Computed values

| formula | space group | method | result |
|---|---|---|---|
| FrOsF6 | R-3 | r²SCAN+rVV10 | unit cell volume (hexagonal axes) 423.1 Å³; number of formula units Z 3 |
| AuAg2 | P-3m1 | rSCAN | cell volume V 51.95 Å³; number of atoms in the cell 3; volume per atom 17.32 Å³ |
| ZnGa2SiO6 | P-3m1 | rVV10 | cell volume V 111.4 Å³; number of formula units Z 1 |
| RbIn2TaBr8 | P2/m | r²SCAN+rVV10 | conventional cell volume 409.1 Å³; number of atoms in the cell 12 |
| HfTa2Al2 | P4/mbm | r2SCAN | volume of the unit cell (Z = 2) 176.1 Å³ |
| MgHf(BO3)2 | R-3 | r²SCAN+rVV10 | volume of the unit cell (hexagonal axes, Z = 3) 291.3 Å³ |
| α-Mg2SiO4 | - | HSE06+D3 | volume of the conventional unit cell 280.8 Å³; number of formula units Z 4 |
| BeO | P42/mnm | Tersoff (force field) | cell volume (8 atoms) 63.48 Å³ |
| NaGaIn2Cl6 | R-3 | PET-MAD-S 1.6 (machine-learned potential) | unit cell volume (hexagonal axes, 30 atoms) 781.8 Å³ |
| CH4N2Se | P-421m | r²SCAN+D3(BJ) | unit cell volume (Z = 2) 219.0 Å³ |
| Ti3SiO8 | Cmmm | PBE | unit cell volume 240.2 Å³; number of atoms in the cell 24 |
| Mn3Fe3GaGe | P4mm | PBE | unit-cell volume 96.94 Å³; number of atoms in the cell 8 |